Simulation summary

At the r2SCAN level, the lutetium boride Lu₂B [P3̄m1] shows a unit cell volume (Z = 2) of 117.3 Å³ and a volume per atom of 19.55 Å³. At the MACE-MPA-0 (machine-learned potential) level, KAsO₂ [Pbcm] shows a volume of the conventional unit cell of 312.7 Å³ and a number of atoms in the cell of 16. According to PBEsol, PbSrAsSbO₆ [F4̄3m] has a unit cell volume of 532.6 Å³, a number of formula units Z of 4 and a volume per atom of 13.32 Å³. At the PBEsol level, In2PbI3Cl3 [P1] shows a conventional cell volume of 311.8 Å³, a number of formula units Z of 1 and a volume per atom of 34.64 Å³. At the r2SCAN+U level, melilite Sr₂CoSi₂O₇ shows a unit cell volume (24 atoms) of 333.6 Å³ and a volume per atom of 13.90 Å³. According to PBEsol, the scandium aluminum gallium oxide Sc₆AlGaO₂ [Fmmm] has a cell volume (40 atoms) of 661.3 Å³. According to PBEsol, Na₂HgSnS₂Te₂ [Fmm2] has a cell volume of 1019 Å³ and a number of formula units Z of 4. At the PBE level, AlBi2FeO6 [R3] shows a volume of the conventional unit cell (hexagonal axes, 30 atoms) of 368.1 Å³. At the PBEsol level, the Pd-Ni-Ag-In compound PdNi₂AgIn₂ [Cmmm] shows a unit-cell volume of 209.5 Å³ and a number of atoms in the cell of 12. According to SevenNet-0 (machine-learned potential), the W-Co-Rh compound WCo₄Rh₄ [Cm] has a conventional cell volume (Z = 2) of 230.4 Å³ and a volume per atom of 12.80 Å³. At the PET-OMAD-S (machine-learned potential) level, Lu₂C₃N₆ [C2/m] shows a unit-cell volume (Z = 2) of 259.0 Å³ and a volume per atom of 11.77 Å³. According to r2SCAN, ZrCo4Ga3 [R-3m] has a volume of the conventional unit cell (hexagonal axes, 24 atoms) of 308.2 Å³ and a volume per atom of 12.84 Å³. According to rev-vdW-DF2, rhombohedral perovskite BiAlO₃ has a unit-cell volume (hexagonal axes, Z = 6) of 335.4 Å³ and a volume per atom of 11.18 Å³. According to SG4, MgPd2Zn [P4/mmm] has a cell volume V of 57.87 Å³, a number of atoms in the cell of 4 and a volume per atom of 14.47 Å³. According to PBEsol, Hf4ZrC4 [I4/m] has a cell volume V (18 atoms) of 246.7 Å³. At the PBE level, the cadmium mercury selenide CdHgSe₂ [C2] shows a volume of the conventional unit cell of 647.4 Å³ and a number of formula units Z of 6. At the GAM level, RbPN₂ [Fd3̄m] shows a conventional cell volume (Z = 8) of 424.4 Å³. According to r2SCAN, the niobium vanadium oxide Nb₂V₄O₁₃ [Cm] has a volume of the unit cell (Z = 2) of 467.8 Å³. At the r2SCAN+rVV10 level, the cadmium zinc telluride Cd₂ZnTe₃ [Cc] shows a unit cell volume (Z = 4) of 774.5 Å³. At the HSE06 level, NiAg2CuIr3 [Cm] shows a unit-cell volume of 196.9 Å³ and a number of formula units Z of 2. According to r2SCAN, the calcium lanthanum sulfide CaLa₂S₄ [I4̄2d] has a volume of the conventional unit cell (28 atoms) of 660.2 Å³. According to r2SCAN+rVV10, C₁₀H₁₃BrO₄S [P1̄] has a unit cell volume (58 atoms) of 560.9 Å³. According to PET-OMat-S (machine-learned potential), the lithium nickel carbide Li₃NiC₄ [Immm] has a cell volume V (Z = 2) of 161.9 Å³ and a volume per atom of 10.12 Å³. At the r2SCAN level, the iron tungsten nitride FeWN₂ [P6₃/mmc] shows a cell volume (Z = 2) of 78.32 Å³ and a volume per atom of 9.790 Å³.